{"compound": "hexagonal V3Ti2Ge3", "space_group": "P6_3/mcm", "method": "PBEsol", "conventional cell volume (16 atoms) [Å³]": 233.3}
{"compound": "MnFe6In3GaTiO18", "space_group": "P3", "method": "r2SCAN+U", "unit cell volume (30 atoms) [Å³]": 324.9}
{"compound": "hexagonal MoMnRu6", "space_group": "P-6m2", "method": "r2SCAN", "unit cell volume [Å³]": 109.9, "number of formula units Z": 1, "volume per atom [Å³]": 13.74}
{"compound": "tetragonal Sb2O2Se", "space_group": "I4/mmm", "method": "r2SCAN", "volume of the unit cell (10 atoms) [Å³]": 169.6}
{"compound": "In2GaBAs4", "space_group": "Pmm2", "method": "r2SCAN+rVV10", "cell volume [Å³]": 181.5, "number of atoms in the cell": 8}
{"compound": "rhombohedral Ba2IrCu", "space_group": "R3m", "method": "r2SCAN", "conventional cell volume (hexagonal axes, 12 atoms) [Å³]": 424.6, "volume per atom [Å³]": 35.38}
{"compound": "hexagonal GaNbGe2", "space_group": "P6_3mc", "method": "PBE", "unit cell volume (Z = 2) [Å³]": 157.7, "volume per atom [Å³]": 19.71}
{"compound": "tetragonal PbC3", "space_group": "P-4m2", "method": "PBEsol", "unit-cell volume [Å³]": 47.22, "number of formula units Z": 1}